Formula  Symmetry  Theory  B0 [GPa]
Ca3(BO3)2  Pnnm  DFT-r2SCAN  102